[r²SCAN] perovskite BiInO₃ in Pna2₁: mean electron effective mass = 1.20 electron masses
[LDA+U] C₅FeO₅ in C2/c, at a pressure of 0.5 GPa: mean electron effective mass = 3.67 electron masses
[r²SCAN] BaYMnS4 in P-1: mean electron effective mass = 1.70 electron masses
[r²SCAN+rVV10] TlUBr6 in Cc: mean electron effective mass = 6.90 electron masses
[r²SCAN+D3(BJ)] Al2SeSCl2 in Pm (remark: doubtful): mean electron effective mass = 0.40 electron masses
[LDA] Bi₂Se₂IBr in Pm: mean electron effective mass = 0.20 electron masses
[r²SCAN+rVV10] K₃Na₃CdCl₈ in R3̄m: mean electron effective mass = 0.54 electron masses
[r²SCAN] Ba₂Si₂O₅(OH)₂·H₂O in Fdd2: mean electron effective mass = 0.48 electron masses